With PET-OMat-S (machine-learned potential), we obtain for the platinum palladium silicide PtPdSi2 (P2_1/m) a unit cell volume (8 atoms) of 121.7 Å³.

With Tersoff (force field), we obtain for orthorhombic tridymite (silica) (C222_1) a unit cell volume (Z = 8) of 376.9 Å³.